Calculated properties

Q: What does r2SCAN+U+rVV10 give for RbTl2MnCl6 [P21/c]?
A: The Curie transition temperature is 11 K, the T_MF is 16 K, the Curie-Weiss temperature θ_CW is 16 K, the magnon bandwidth is 3.2 meV, the magnon stiffness constant D is 14 meV Å² and the exchange stiffness constant is 0.08 pJ/m.

Q: What does r2SCAN meta-GGA give for Na2AgPdF6 [P1]?
A: The Curie transition temperature is 13 K, the T_MF is 15 K, the Curie-Weiss temperature θ_CW is 15 K, the magnon bandwidth is 11 meV, the magnon stiffness constant D is 56 meV Å² and the exchange stiffness constant is 0.16 pJ/m.

Task: estimate the r2SCAN+U result for RbMnNpO6 [P312].
Answer: Curie transition temperature 1.9 K, T_MF 3.1 K, Curie-Weiss temperature θ_CW 3.1 K, magnon bandwidth 0.81 meV, magnon stiffness constant D 1.4 meV Å² and exchange stiffness constant 0.01 pJ/m

Task: estimate the r2SCAN meta-GGA result for TlCr3S5 [C2/m].
Answer: Curie transition temperature 91 K